Calculated properties

orthorhombic CaPdAgSn2 [F222], I-4m2 order; r²SCAN; atomic volume: 23.7 Å3/atom
PbHg3Te4 [I-42m]; GGA-PBEsol; atomic volume: 37.4 Å3/atom
In3AlNSb3 [Amm2]; GGA-PBEsol; atomic volume: 27.6 Å3/atom
RbFe2Te3 [Cmcm]; r2SCAN+rVV10; atomic volume: 31.4 Å3/atom
monoclinic In2SnGeTe4 [P2/m]; LDA; atomic volume: 28.2 Å3/atom
trigonal Sn4Pb2STe5 [P3m1], -1.5% uniaxial strain along [11-20]; GGA-PBEsol; atomic volume: 30.4 Å3/atom
cubic K2NaAuF6 [Fm-3m]; GGA-PBEsol; atomic volume: 15.9 Å3/atom
Cs3Rb3Cl2Br4 [C2]; HSE12; atomic volume: 43.8 Å3/atom
orthorhombic SrAuGa [Imm2]; r²SCAN; atomic volume: 23.9 Å3/atom
monoclinic Zr2Nb2Cr6CoNi [P2/m]; HSE06; atomic volume: 13.8 Å3/atom
trigonal Ir2TeSeF2 [P3m1], 2 + 2 superlattice; r2SCAN+D3(BJ); atomic volume: 17.6 Å3/atom
CsPbBeCl5 [C2/c]; r2SCAN+rVV10; atomic volume: 30.6 Å3/atom
hexagonal TiWN2 [P6_3/mmc]; r²SCAN; atomic volume: 9.8 Å3/atom
Zn3InAlN4 [P3m1]; r²SCAN; atomic volume: 11.6 Å3/atom
Sc2FeCuCo4C2 [I4/mmm], at 2 GPa; r²SCAN; atomic volume: 10.9 Å3/atom
orthorhombic SnSi7 [Pmm2], at 0.5 GPa; GGA-PBEsol; atomic volume: 21.4 Å3/atom